Computed values

With LDA, we obtain for ordered Hf$_{3}$Te$_{1.5}$Se$_{0.5}$ in Amm2, No. 38 (remark: doubtful: it includes the strain energy of another functional's geometry) an energy of mixing from Hf3Te2 and Hf3Se2 in the I4/mmm structure of 8.691 meV/atom.